Task: estimate the r2SCAN meta-GGA result for IrO2F2 in Cc.
Answer: largest atomic moment 0.75 μB, magnetisation 0.00 T and lead of parallel spins over the best other order -144 meV per magnetic atom

Q: What does DFT (PBE) give for KFeRuO₄ in I4̄?
A: The density is 3.44 g/cm³, the energy above competing phases is 181 meV/atom, the cohesive energy is 4.71 eV/atom and the states at Fermi level is 0.12 per eV per atom.

Task: estimate the r2SCAN meta-GGA result for MgS2 in Pnnm.
Answer: density 2.52 g/cm³ and cohesive energy 3.61 eV/atom

Task: estimate the r2SCAN+rVV10 result for RbEuCl₃ in Pm3̄m.
Answer: energy of formation -2.54 eV per atom

Q: What does PET-OMat-S (machine-learned potential) give for WC-type tantalum nitride (+0.75% [11̄00] uniaxial strain)?
A: The lowest optical phonon at the zone centre (negative if imaginary) is 495.7 cm⁻¹.

Q: What does DFT (PBEsol) give for cesium silver antimony chloride double perovskite in Fm3̄m (P = 2 GPa)?
A: The hole mass (harmonic mean over directions) is 0.332 m_e.

Q: What does PET-MAD-S 1.6 (machine-learned potential) give for GaAlNP in Pmm2?
A: The lowest optical phonon at the zone centre (negative if imaginary) is 162.2 cm⁻¹.

Q: What does PBE+D3(BJ) give for a sheet of BiSbTe₃ in R3m (3L)?
A: The cleavage energy is 0.48 J/m².

Task: estimate the r2SCAN+rVV10 result for RbAgTe in Pnma.
Answer: energy of formation -0.69 eV per atom

Task: estimate the r2SCAN+rVV10 result for GaThTe in P4/nmm.
Answer: density 8.72 g/cm³, energy above competing phases 164 meV/atom, cohesive energy 4.89 eV/atom and states at Fermi level 0.47 per eV per atom

Q: What does DD-r2SCANH with spin-orbit coupling give for TlCaF3 in Pnma?
A: The excess of the least direct gap over the band gap by DD-r2SCANH is 0.00 eV.

Q: What does r2SCAN with spin-orbit coupling give for CaGaSnH in P3m1?
A: The band gap with spin-orbit coupling in r2SCAN is 0.34 eV.

Q: What does PBE+D3(BJ) give for wurtzite zinc oxide in P6₃mc (P = 6 GPa)?
A: The hole mass (harmonic mean over directions) is 0.462 m_e.
In the lab, ZnO (wurtzite, P63mc) at ambient pressure shows a hole mass of 0.59 m_e.

Task: estimate the r2SCAN+rVV10 result for Rb₂LiSb in Cmcm.
Answer: volume 38.6 Å³ per atom

Q: What does r2SCAN meta-GGA give for Rb₃₄Sr₇S₂₄ in P1?
A: The density is 2.95 g/cm³, the energy above competing phases is 43 meV/atom and the cohesive energy is 3.11 eV/atom.

Task: estimate the HSE06 hybrid DFT result for BaPbO₂ in C2/c.
Answer: calculated least direct gap 2.57 eV

Q: What does r2SCAN+rVV10 give for YBiSe₃ in R3m?
A: The volume is 28.6 Å³ per atom.

Task: estimate the DFT (PBE) result for the (11-20) surface of CsBiF6 in R-3 (8.0 Å film).
Answer: surface ionization energy 9.70 eV

Q: What does r2SCAN meta-GGA give for NaSbTe₂ in P6₃mc?
A: The energy of formation is -0.54 eV per atom.

Q: What does rev-vdW-DF2 give for a sheet of HfTiN₂Cl₂ in P2₁/m (1-layer slab)?
A: The surface ionization energy is 6.61 eV.

Task: estimate the PBE+U result for Ho₂GdFe₂Ge₇ in Amm2.
Answer: lattice constant a 4.221 Å, lattice constant b 4.222 Å and lattice constant c 25.04 Å

Q: What does r2SCAN+rVV10 give for rock-salt SnSe in Fm-3m?
A: The shear modulus is 33 GPa and the Young's modulus is 83 GPa.
Measurements on SnSe (α, Pnma) find a shear modulus of 16 GPa and a Young's modulus of 39 GPa.

Q: What does DFT (PBE) give for rock-salt calcium telluride in Fm3̄m (remark: without LO-TO splitting)?
A: The top optical phonon is 150 cm⁻¹.

Task: estimate the r2SCAN meta-GGA result for Pt₂CuCd in P4/mmm.
Answer: energy of formation -0.25 eV per atom

Q: What does r2SCAN meta-GGA give for Rb₂OsO₄ in C2/m?
A: The energy of formation is -1.44 eV per atom.

Q: What does DFT (PBEsol) give for B20 PdGa?
A: The bulk modulus is 157 GPa.

Q: What does r2SCAN give for BP:Be (N_Be = 10^18.95 cm⁻³, T_growth = 1100 °C, anion share = 0.15)?
A: The log10 of the holes per cm³ is 18.77, the acceptor level is 0.0727 eV, the log10 of the solubility per cm³ is 19.44 and the supersaturation is -0.256 eV.

Task: estimate the r2SCAN+rVV10 result for PbTa₂Te₄ in R3̄m.
Answer: spin polarisation of the current, negative for the minority spin 0.0 %, root-mean-square Fermi velocity 3.84 10⁵ m/s, lowest plasma frequency of any direction 1.99 eV, resistivity times mean free path 21.5 10⁻¹⁶ Ω m², resistivity times mean free path, along the best axis 16.4 10⁻¹⁶ Ω m² and resistivity times mean free path, along the worst axis 55.4 10⁻¹⁶ Ω m²

Q: What does r2SCAN meta-GGA give for KPbO(BO3) in Pnma?
A: The net moment is 0.00 μB per atom.

Task: estimate the DFT-LDA result for a sheet of Ti₂CTe₂ in I4/mmm (1-layer slab).
Answer: cleavage energy 0.28 J/m²

Q: What does r2SCAN+rVV10 give for PtIrCl₈ in C222?
A: The energy of formation is -0.65 eV per atom.

Q: What does r2SCAN meta-GGA give for La₃Th₅P₈ in C2/m?
A: The density is 7.24 g/cm³, the energy above competing phases is 2 meV/atom, the cohesive energy is 6.08 eV/atom and the states at Fermi level is 0.44 per eV per atom.